Simulation summary

formula  space group  functional  single-crystal elastic constant C11 [GPa]  single-crystal elastic constant C12 [GPa]  single-crystal elastic constant C13 [GPa]  single-crystal elastic constant C33 [GPa]  single-crystal elastic constant C44 [GPa]
praseodymium rhodium boride (PrRh3B2)  P6/mmm  DFT (r2SCAN)  377  106  186  230  101